First-principles data

1. rhombohedral BeGaBO4 (space group R3), temperature: 300: DFT (PBEsol) PBEsol phonon thermal conductivity in the c direction at 300 K from the Boltzmann transport equation 23.94 W/m·K